Task: estimate the r²SCAN result for Ba1 Cu2 O10 Pt1 Sr2 Y2 (space group Cm).
Answer: shear modulus μ 51.2 GPa, Young's modulus (Y) 134 GPa, Poisson coefficient 0.31, crystal density 6.52 g cm⁻³, bulk modulus 110 GPa and A^U 0.69

Q: What does r²SCAN give for In1 Mg1 Ni1 (space group Fddd)?
A: The shear modulus μ is 37.8 GPa, the Young's modulus (Y) is 99.2 GPa, the Poisson coefficient is 0.31, the crystal density is 6.39 g cm⁻³, the bulk modulus is 87.1 GPa and the A^U is 1.2.

Task: estimate the r²SCAN result for ordered PdIn0.5Al0.5 (space group P4/mmm).
Answer: shear modulus μ 47.2 GPa, Young's modulus (Y) 128 GPa, Poisson coefficient 0.35, crystal density 9.30 g cm⁻³, bulk modulus 146 GPa and A^U 0.43

Task: estimate the r²SCAN result for Y3InN2 (space group P63/mmc).
Answer: shear modulus μ 71 GPa and Young's modulus (Y) 174 GPa

Q: What does r²SCAN give for ZnGaAlTe4 (space group I-4)?
A: The shear modulus μ is 22 GPa and the Young's modulus (Y) is 55 GPa.

Q: What does r²SCAN give for Co1 Ti2 Zn2 (space group I4/mmm)?
A: The shear modulus μ is 62.3 GPa, the Young's modulus (Y) is 159 GPa, the Poisson coefficient is 0.28, the crystal density is 6.61 g cm⁻³, the bulk modulus is 119 GPa and the A^U is 0.97.

Experimentally, CaZrO3 (Pnma) has a Young's modulus of 180 GPa (ceramic), a density of 4.621 g/cm³ (perovskite type, X-ray cell volume) and a bulk modulus of 154 GPa.
Task: estimate the r²SCAN result for orthorhombic calcium zirconium oxide (space group Pnma).
Answer: shear modulus μ 93.6 GPa, Young's modulus (Y) 236 GPa, Poisson coefficient 0.26, crystal density 4.62 g cm⁻³, bulk modulus 163 GPa and A^U 0.05

Task: estimate the r²SCAN result for Fe2 Ga1 Ir1 (space group P4/mmm).
Answer: shear modulus μ 79 GPa and Young's modulus (Y) 211 GPa

Q: What does r²SCAN+U give for Mg2 O8 Ru3 (space group C2/m)?
A: The shear modulus μ is 52 GPa and the Young's modulus (Y) is 139 GPa.

Task: estimate the r²SCAN result for C5 Ca4 Co3 (space group P-1).
Answer: shear modulus μ 34.9 GPa, Young's modulus (Y) 91.7 GPa, Poisson coefficient 0.31, crystal density 3.48 g cm⁻³, bulk modulus 80.3 GPa and A^U 3.3

Task: estimate the r²SCAN result for Co1 Si1 V1 (space group Pnma).
Answer: shear modulus μ 122 GPa, Young's modulus (Y) 302 GPa, Poisson coefficient 0.24, crystal density 6.41 g cm⁻³, bulk modulus 192 GPa and A^U 0.45

Task: estimate the r²SCAN result for Ag1 Rh1 Sr2 (space group Amm2).
Answer: shear modulus μ 18.7 GPa, Young's modulus (Y) 48.2 GPa, Poisson coefficient 0.29, crystal density 5.70 g cm⁻³, bulk modulus 37.7 GPa and A^U 0.21

Q: What does r²SCAN+rVV10 give for C8H8O14P2Sn4 (space group P21/c)?
A: The shear modulus μ is 14.8 GPa, the Young's modulus (Y) is 36.0 GPa, the Poisson coefficient is 0.22, the crystal density is 3.29 g cm⁻³, the bulk modulus is 20.7 GPa and the A^U is 0.38.

Task: estimate the r²SCAN result for Nb4 Ni1 (space group Fmmm).
Answer: shear modulus μ 51.2 GPa, Young's modulus (Y) 140 GPa, Poisson coefficient 0.37, crystal density 8.68 g cm⁻³, bulk modulus 182 GPa and A^U 0.18

Q: What does r²SCAN+rVV10 give for Fe1 Nb1 Te2 (space group P3m1)?
A: The shear modulus μ is 19 GPa and the Young's modulus (Y) is 49 GPa.

Task: estimate the r²SCAN result for TaCo4Ga3 (space group I4/mmm).
Answer: shear modulus μ 97.9 GPa, Young's modulus (Y) 252 GPa, Poisson coefficient 0.29, crystal density 10.6 g cm⁻³, bulk modulus 199 GPa and A^U 0.30